Calculated properties

According to r2SCAN+rVV10, CTe2 in Cmce has a volume of the unit cell (Z = 4) of 403.4 Å³.

At the PBE level, CuZnS2 in P3m1 shows a volume of the unit cell of 75.98 Å³ and a number of formula units Z of 1.

At the r²SCAN level, Mg2Pt2Ga in Immm shows a volume of the unit cell of 172.5 Å³ and a number of formula units Z of 2.

According to r²SCAN, KLiMnSe2 in I-4m2 has a volume of the unit cell of 241.4 Å³ and a number of atoms in the cell of 10.

According to LDA, MgMnSeTe in Pmm2 has a volume of the unit cell of 109.2 Å³ and a number of formula units Z of 1.

According to PET-OMat-S (machine-learned potential), GdFe3 in R-3m has a volume of the unit cell (hexagonal axes, Z = 9) of 552.1 Å³ and a volume per atom of 15.34 Å³.

At the HSE06 level, CsLiCd3S4 in R3m shows a volume of the unit cell (hexagonal axes) of 697.7 Å³, a number of formula units Z of 3 and a volume per atom of 25.84 Å³.

At the MEAM (force field) level, Mn2CoNi in P4/mmm (remark: doubtful: it relaxed to a cell whose proportions differ from the given one's by over 8%) shows a volume of the unit cell of 45.94 Å³, a number of formula units Z of 1 and a volume per atom of 11.48 Å³.

At the PBEsol level, SrFe2O3 in Cmmm shows a volume of the unit cell (12 atoms) of 152.2 Å³.

At the optB88-vdW level, Hf5Sn3 in P63/mcm shows a volume of the unit cell of 350.2 Å³ and a number of formula units Z of 2.

According to revPBE+D3, 9R-BaRuO3 has a volume of the unit cell (hexagonal axes) of 621.9 Å³ and a number of formula units Z of 9.

At the PBEsol level, Hf2GeP in P63/mmc shows a volume of the unit cell (8 atoms) of 147.8 Å³.